Simulation summary

With r²SCAN, we obtain for BaPt2Si4 (I4/mmm) a cell volume of 298.8 Å³, a number of formula units Z of 2 and a volume per atom of 21.34 Å³. With r2SCAN+rVV10, we obtain for Mg4Te3Se (P-4m2) a unit-cell volume of 251.6 Å³ and a number of formula units Z of 1. With r²SCAN, we obtain for ferberite (FeWO4) (P2/c) a volume of the conventional unit cell of 132.2 Å³ and a number of formula units Z of 2. With PET-OMAD-S (machine-learned potential), we obtain for Cs2BiSbN2 (Cm) a conventional cell volume (12 atoms) of 440.3 Å³. Calculations on Hf2Se (Pnnm) with r2SCAN+rVV10 yield a volume of the unit cell of 694.4 Å³, a number of formula units Z of 12 and a volume per atom of 19.29 Å³. With r2SCAN+U, we obtain for BaCaVO(PO4)2 (P2_1/c) a cell volume V (Z = 4) of 730.8 Å³. With r²SCAN, we obtain for MgHf(BO3)2 (R-3) a volume of the unit cell (hexagonal axes) of 294.0 Å³ and a number of formula units Z of 3. With BEEF-vdW, we obtain for Sr2PtAl (R3m) a cell volume (hexagonal axes) of 413.5 Å³ and a number of formula units Z of 3. With r²SCAN, we obtain for Zr3Sb (I-4) a volume of the unit cell (32 atoms) of 743.0 Å³ and a volume per atom of 23.22 Å³. With r²SCAN, we obtain for Mg5InSb4 (Cm) a unit cell volume of 1623 Å³, a number of atoms in the cell of 60 and a volume per atom of 27.05 Å³. With r²SCAN, we obtain for La2HgS4 (C2/m) a volume of the conventional unit cell of 808.9 Å³ and a number of formula units Z of 4. With GGA-PBEsol, we obtain for hcp Tc (P6_3/mmc) a unit cell volume of 27.94 Å³ and a number of atoms in the cell of 2. Calculations on RbCaRhH6 (F-43m) with r²SCAN yield a volume of the conventional unit cell (36 atoms) of 460.8 Å³ and a volume per atom of 12.80 Å³. With WC, we obtain for HgZn5Se3Te3 (P3m1) a cell volume (12 atoms) of 323.9 Å³ and a volume per atom of 26.99 Å³. With r2SCAN+rVV10, we obtain for Cu3VSeS3 (Pmn2_1) a unit-cell volume of 291.4 Å³ and a number of atoms in the cell of 16. With r2SCAN+U, we obtain for K2BaMnV2O8 (P-3m1) a volume of the conventional unit cell of 207.8 Å³, a number of formula units Z of 1 and a volume per atom of 14.84 Å³. With GGA-PBEsol, we obtain for AgTeO (P1) a cell volume (Z = 2) of 116.1 Å³. Calculations on Y2Pt3PdAl2 (P3m1) with vdW-DF2 yield a unit cell volume (8 atoms) of 162.9 Å³. Calculations on BaPdSi4 (C2/m) with r²SCAN yield a unit cell volume of 491.3 Å³ and a number of formula units Z of 4. With r²SCAN, we obtain for Ni3Rh4Ir2 (C2/m) a unit cell volume of 232.7 Å³ and a number of formula units Z of 2. Calculations on PtAg5 (P4/mmm) with GGA-PBEsol yield a cell volume of 97.66 Å³ and a number of formula units Z of 1. With r2SCAN+rVV10, we obtain for Na2Au3Zn (R-3m) a unit cell volume (hexagonal axes) of 340.2 Å³ and a number of formula units Z of 3. With r²SCAN, we obtain for B20 CoSi a unit cell volume of 84.20 Å³ and a number of atoms in the cell of 8. With r²SCAN, we obtain for Hf2Co3Ga (P6_3/mmc) a conventional cell volume of 171.4 Å³ and a number of atoms in the cell of 12.